DFT results

Formula, Symmetry, Theory, Density-of-states mass of conduction electrons [m_e], CB effective density of states at 300 K [per cm³], Splitting between the lowest and second-lowest conduction bands [eV], Effective mass of a hole (m*h) [m_e], mh* (DOS) [m_e], 300 K effective density of valence-band states NV [per cm³]
C20H16N2O, P-1, r2SCAN+rVV10, 11, 8.6e+20, 0.19, 7.7, 6.3, 4e+20